Computed values

At the r2SCAN level, Ca2Ir4AlGe3 (P-4m2) shows an E_hull of 37 meV/atom, an energy of cohesion of 5.55 eV per atom, an electronic density of states at the Fermi level N(EF) of 0.38 per eV per atom, a bare electronic specific heat coefficient γ of 9.0 mJ/(mol K²), a mass density of 10.16 g/cm³ and a DFT+SOC formation energy of -0.743 eV per atom.
At the r2SCAN level, MoWV (#8) shows an E_hull of 7 meV/atom, an energy of cohesion of 6.20 eV per atom, an electronic density of states at the Fermi level N(EF) of 0.49 per eV per atom, a bare electronic specific heat coefficient γ of 3.51 mJ/(mol K²), a mass density of 12.3 g/cm³ and a DFT+SOC formation energy of -0.101 eV per atom.
At the r2SCAN level, Rh2Pt6Cu (C2/m) shows an E_hull of 31 meV/atom, an energy of cohesion of 5.48 eV per atom, an electronic density of states at the Fermi level N(EF) of 1.15 per eV per atom, a bare electronic specific heat coefficient γ of 24.48 mJ/(mol K²), a mass density of 18.15 g/cm³ and a DFT+SOC formation energy of -0.046 eV per atom.
At the r2SCAN level, Ag8Ca3Sr (#160) shows an E_hull of 53 meV/atom, an energy of cohesion of 2.81 eV per atom, an electronic density of states at the Fermi level N(EF) of 0.52 per eV per atom, a bare electronic specific heat coefficient γ of 14.8 mJ/(mol K²) and a mass density of 6.56 g/cm³.
At the r2SCAN level, Rh9Hf3Y3Si2 (#189) shows an E_hull of 0.0 meV/atom, an energy of cohesion of 6.31 eV per atom, an electronic density of states at the Fermi level N(EF) of 0.25 per eV per atom, a bare electronic specific heat coefficient γ of 9.9 mJ/(mol K²), a mass density of 10.19 g/cm³ and a DFT+SOC formation energy of -1.028 eV per atom.
At the r2SCAN level, MnV8 (#139) shows an E_hull of 14 meV/atom, an energy of cohesion of 4.55 eV per atom, an electronic density of states at the Fermi level N(EF) of 1.34 per eV per atom, a bare electronic specific heat coefficient γ of 28.44 mJ/(mol K²) and a mass density of 6.60 g/cm³.
According to r2SCAN, Ga5PtLa (#123) has an E_hull of 110 meV/atom, an energy of cohesion of 4.00 eV per atom, an electronic density of states at the Fermi level N(EF) of 0.39 per eV per atom, a bare electronic specific heat coefficient γ of 6.37 mJ/(mol K²), a mass density of 8.18 g/cm³ and a DFT+SOC formation energy of -0.599 eV per atom.
According to r2SCAN, Fe3Mn9Y (#12) has an E_hull of 74 meV/atom, an energy of cohesion of 3.59 eV per atom, an electronic density of states at the Fermi level N(EF) of 0.63 per eV per atom, a bare electronic specific heat coefficient γ of 19.5 mJ/(mol K²) and a mass density of 6.59 g/cm³.
At the r2SCAN+rVV10 level, RbReCl6 (C2/c) shows an E_hull of 1 meV/atom, an energy of cohesion of 3.38 eV per atom, an electronic density of states at the Fermi level N(EF) of 0.50 per eV per atom, a bare electronic specific heat coefficient γ of 9.44 mJ/(mol K²), a mass density of 3.95 g/cm³ and a DFT+SOC formation energy of -1.291 eV per atom.
At the r2SCAN level, CoFe2ScC (#123) shows an E_hull of 285 meV/atom, an energy of cohesion of 5.20 eV per atom, an electronic density of states at the Fermi level N(EF) of 0.50 per eV per atom, a bare electronic specific heat coefficient γ of 5.95 mJ/(mol K²) and a mass density of 6.42 g/cm³.
At the r2SCAN level, Au7Ag2Ge2 (#71) shows an E_hull of 95 meV/atom, an energy of cohesion of 3.35 eV per atom, an electronic density of states at the Fermi level N(EF) of 0.28 per eV per atom, a bare electronic specific heat coefficient γ of 7.3 mJ/(mol K²), a mass density of 14.55 g/cm³ and a DFT+SOC formation energy of 0.052 eV per atom.
At the r2SCAN level, Ga2RuY6 (#189) shows an E_hull of 51 meV/atom, an energy of cohesion of 4.52 eV per atom, an electronic density of states at the Fermi level N(EF) of 1.03 per eV per atom, a bare electronic specific heat coefficient γ of 21.96 mJ/(mol K²) and a mass density of 5.56 g/cm³.
At the r2SCAN level, GaInMg2 (#123) shows an E_hull of 41 meV/atom, an energy of cohesion of 2.28 eV per atom, an electronic density of states at the Fermi level N(EF) of 0.33 per eV per atom, a bare electronic specific heat coefficient γ of 3.12 mJ/(mol K²) and a mass density of 4.70 g/cm³.
According to r2SCAN, Sn2Au4MgCa (#166) has an E_hull of 57 meV/atom, an energy of cohesion of 3.46 eV per atom, an electronic density of states at the Fermi level N(EF) of 0.30 per eV per atom, a bare electronic specific heat coefficient γ of 5.68 mJ/(mol K²), a mass density of 10.75 g/cm³ and a DFT+SOC formation energy of -0.458 eV per atom.
At the r2SCAN level, AlHf4P (#124) shows an E_hull of 28 meV/atom, an energy of cohesion of 6.12 eV per atom, an electronic density of states at the Fermi level N(EF) of 0.39 per eV per atom, a bare electronic specific heat coefficient γ of 5.46 mJ/(mol K²), a mass density of 11.35 g/cm³ and a DFT+SOC formation energy of -0.712 eV per atom.
At the r2SCAN level, In2PdZr6 (#189) shows an E_hull of 37 meV/atom, an energy of cohesion of 5.15 eV per atom, an electronic density of states at the Fermi level N(EF) of 0.90 per eV per atom, a bare electronic specific heat coefficient γ of 19.08 mJ/(mol K²) and a mass density of 7.33 g/cm³.
At the r2SCAN level, Sr4Pt2Al3 (C2/m) shows an E_hull of 87 meV/atom, an energy of cohesion of 3.90 eV per atom, an electronic density of states at the Fermi level N(EF) of 0.41 per eV per atom, a bare electronic specific heat coefficient γ of 8.73 mJ/(mol K²), a mass density of 5.44 g/cm³ and a DFT+SOC formation energy of -0.627 eV per atom.
At the r2SCAN level, In3Pt12Ti (#123) shows an E_hull of 0.0 meV/atom, an energy of cohesion of 5.58 eV per atom, an electronic density of states at the Fermi level N(EF) of 0.68 per eV per atom, a bare electronic specific heat coefficient γ of 25.6 mJ/(mol K²), a mass density of 17.86 g/cm³ and a DFT+SOC formation energy of -0.551 eV per atom.
At the r2SCAN level, InRhBa5 (#15) shows an E_hull of 51 meV/atom, an energy of cohesion of 2.84 eV per atom, an electronic density of states at the Fermi level N(EF) of 0.73 per eV per atom, a bare electronic specific heat coefficient γ of 12.11 mJ/(mol K²) and a mass density of 4.45 g/cm³.
According to r2SCAN, Ni19Y3B10 (#12) has an E_hull of 13 meV/atom, an energy of cohesion of 5.51 eV per atom, an electronic density of states at the Fermi level N(EF) of 0.51 per eV per atom, a bare electronic specific heat coefficient γ of 38.7 mJ/(mol K²) and a mass density of 7.63 g/cm³.
According to r2SCAN, Zn2PtY (#63) has an E_hull of 33 meV/atom, an energy of cohesion of 3.97 eV per atom, an electronic density of states at the Fermi level N(EF) of 0.54 per eV per atom, a bare electronic specific heat coefficient γ of 5.08 mJ/(mol K²), a mass density of 9.48 g/cm³ and a DFT+SOC formation energy of -0.773 eV per atom.
According to r2SCAN, Ga2Zn5Cu12 (#12) has an E_hull of 51 meV/atom, an energy of cohesion of 3.20 eV per atom, an electronic density of states at the Fermi level N(EF) of 0.25 per eV per atom, a bare electronic specific heat coefficient γ of 11.2 mJ/(mol K²) and a mass density of 8.55 g/cm³.
According to r2SCAN, PdHoGe (#59) has an E_hull of 0.0 meV/atom, an electronic density of states at the Fermi level N(EF) of 0.30 per eV per atom, a bare electronic specific heat coefficient γ of 2.16 mJ/(mol K²) and a mass density of 9.98 g/cm³.
At the r2SCAN+rVV10 level, IrPtTe6 (#148) shows an E_hull of 85 meV/atom, an energy of cohesion of 3.81 eV per atom, an electronic density of states at the Fermi level N(EF) of 0.35 per eV per atom, a bare electronic specific heat coefficient γ of 6.72 mJ/(mol K²), a mass density of 9.48 g/cm³ and a DFT+SOC formation energy of -0.211 eV per atom.
According to r2SCAN, Zn3Rh4Ta2 (#12) has an E_hull of 61 meV/atom, an energy of cohesion of 5.21 eV per atom, an electronic density of states at the Fermi level N(EF) of 0.35 per eV per atom, a bare electronic specific heat coefficient γ of 7.38 mJ/(mol K²), a mass density of 12.36 g/cm³ and a DFT+SOC formation energy of -0.536 eV per atom.
According to r2SCAN, TiCrCuS4 (#46) has an E_hull of 0.0 meV/atom, an energy of cohesion of 4.56 eV per atom, an electronic density of states at the Fermi level N(EF) of 0.03 per eV per atom, a bare electronic specific heat coefficient γ of 0.49 mJ/(mol K²) and a mass density of 3.96 g/cm³. Experiment gives TiCrCuS4 (spinel, Fd-3m) a density of 3.93 g/cm³ (X-ray density).
According to r2SCAN, Zn2MgSc (#63) has an E_hull of 50 meV/atom, an energy of cohesion of 2.45 eV per atom, an electronic density of states at the Fermi level N(EF) of 0.48 per eV per atom, a bare electronic specific heat coefficient γ of 4.48 mJ/(mol K²) and a mass density of 4.68 g/cm³.
At the r2SCAN+rVV10 level, SnHg2Cs3Br9 (#164) shows an E_hull of 34 meV/atom, an energy of cohesion of 2.62 eV per atom, an electronic density of states at the Fermi level N(EF) of 0.07 per eV per atom, a bare electronic specific heat coefficient γ of 2.4 mJ/(mol K²), a mass density of 5.15 g/cm³ and a DFT+SOC formation energy of -1.241 eV per atom.
According to r2SCAN, Fe2Eu2LiN3 (#15) has an E_hull of 0.0 meV/atom, an energy of cohesion of 4.49 eV per atom, an electronic density of states at the Fermi level N(EF) of 0.18 per eV per atom, a bare electronic specific heat coefficient γ of 3.44 mJ/(mol K²) and a mass density of 6.76 g/cm³.
According to r2SCAN, GaFe3 (#139) has an E_hull of 40 meV/atom, an energy of cohesion of 4.30 eV per atom, an electronic density of states at the Fermi level N(EF) of 0.51 per eV per atom, a bare electronic specific heat coefficient γ of 4.76 mJ/(mol K²) and a mass density of 8.11 g/cm³.
According to r2SCAN, AuAgSr2 (#11) has an E_hull of 0.0 meV/atom, an energy of cohesion of 3.03 eV per atom, an electronic density of states at the Fermi level N(EF) of 0.61 per eV per atom, a bare electronic specific heat coefficient γ of 5.80 mJ/(mol K²), a mass density of 6.55 g/cm³ and a DFT+SOC formation energy of -0.559 eV per atom.
According to r2SCAN, FeMn (#129) has an E_hull of 82 meV/atom, an energy of cohesion of 3.87 eV per atom, an electronic density of states at the Fermi level N(EF) of 0.58 per eV per atom, a bare electronic specific heat coefficient γ of 2.74 mJ/(mol K²) and a mass density of 7.01 g/cm³.